First-principles data

Q: What does r2SCAN give for Ra2AcIrO6 (space group R-3)?
A: The theoretical width of the forbidden gap in the insulating spin sub-band is 3.46 eV.